DFT results

NbZrW in Imma was studied in r²SCAN+SOC, where its mean density of states in a window of roughly ±0.2 eV centred on E_F equals 0.780 states/eV per atom.